We ran DFT (r2SCAN) on tetragonal YTi$_2$Ge$_2$ (space group No. 139) and found that its unit cell volume (10 atoms) is 193.0 Å³.
When K2ZnSn2Se6 (space group P4/ncc) is calculated with vdW-DF-cx, the unit cell volume is 1295 Å³ and the number of atoms in the cell is 44.
We ran MACE-MPA-0+D3(BJ) (machine-learned potential) on GaAlN2 (space group Cm) and found that its unit cell volume is 262.6 Å³ and its number of formula units Z is 6.
We ran r2SCAN+rVV10 on Ti6PdZn (space group Pm-3) and found that its unit cell volume (Z = 1) is 127.5 Å³.
When hexagonal Ti$_6$SnN$_3$ (space group No. 194) is calculated with DFT (r2SCAN), the unit cell volume (Z = 2) is 262.2 Å³.
When triclinic Cu$_2$W$_2$O$_7$ (space group No. 2) is calculated with DFT (r2SCAN), the unit cell volume is 268.5 Å³ and the number of formula units Z is 2.
When cubic ScTi$_2$Nb (space group No. 225) is calculated with DFT-PBE, the unit cell volume is 300.0 Å³ and the number of formula units Z is 4.
We ran DFT-PBE on tetragonal SrNiAu$_2$As (space group No. 129) and found that its unit cell volume is 210.1 Å³ and its number of atoms in the cell is 10.